Computed values

When VSb2Se4 [C2/m, no. 12] is calculated with r²SCAN+rVV10, the modulus of the V atomic spin moment with SO coupling is 2.47 Bohr magnetons and the net spin magnetic moment including spin–orbit interaction is 2.99 μB per formula unit.